| compound | space group | theory | calculated density [g/cc] | energy relative to competing phases [meV/atom] |
|---|---|---|---|---|
| Ni15Mg8AgO24 | Cm | r²SCAN+U | 5.81 | 30 |